crystal  space group  system  method  result
rhombohedral copper trifluoride  R-3c, rhombohedral  +1.2% biaxial strain in the (10-10) plane  PET-OMAD-S+D3(BJ) (machine-learned potential)  V/N 12 A^3/atom
rhombohedral Ca<sub>2</sub>Hf<sub>7</sub>O<sub>16</sub>  R-3, rhombohedral  lanthanum replacing calcium (La<sub>Ca</sub>), in the growth that favours it most  r2SCAN with HSE06 band edges  ΔE<sub>f</sub>(q = +1) with the Fermi energy at the VBM -4.48 eV
Ba0.5Pb0.5ZrO3/SrSnO3 on BaSnO3(001)  -  -  a dielectric-dependent hybrid with spin–orbit coupling  valence-band edge of Ba<sub>0.5</sub>Pb<sub>0.5</sub>ZrO<sub>3</sub> above that of SrSnO<sub>3</sub> 1.117 eV; calculated energy gap of Ba<sub>0.5</sub>Pb<sub>0.5</sub>ZrO<sub>3</sub> 4.289 eV; calculated energy gap of SrSnO<sub>3</sub> 3.928 eV
rhombohedral InGa<sub>3</sub>AlP<sub>5</sub>  R3m, rhombohedral  -  r2SCAN meta-GGA  frequency of the lowest Γ-point optical mode (negative values denote imaginary frequencies) 52.15 1/cm; lattice thermal conductivity (κ<sub>xx</sub> + κ<sub>yy</sub> + κ<sub>zz</sub>)/3 at room temperature 35.59 W/m·K; κ<sub>ph</sub>(300 K) perpendicular to the c axis 42.69 W/m·K; Tr(κ<sub>L</sub>)/3 at room temperature with zero isotopic mass variance 36.77 W/m·K
rhombohedral InSiTe  R-3m, rhombohedral  arsenic replacing tellurium (As<sub>Te</sub>), in the growth that favours it most  r2SCAN+rVV10 with HSE06 band edges  energy of defect formation with the Fermi level at the gap centre 0.48 eV
orthorhombic Sr<sub>2</sub>Li<sub>2</sub>AsPO<sub>8</sub>  Amm2, orthorhombic  -  DD-RSH-CAM+SOC  calculated minimum direct band gap 8.263 eV
orthorhombic La<sub>3</sub>Bi<sub>2</sub>ThHO<sub>3</sub>  Pmm2, orthorhombic  temperature: 300  r2SCAN meta-GGA  lattice thermal conductivity along the c axis at room temperature (BTE, r2SCAN) 2.20 W/m·K
rhombohedral SrSnF<sub>6</sub>  R-3m, rhombohedral  -  DFT (PBEsol)  c<sub>11</sub> 76.05 GPa; c<sub>12</sub> 69.81 GPa; c<sub>13</sub> 36.24 GPa; c<sub>33</sub> 126.2 GPa; c<sub>44</sub> 13.86 GPa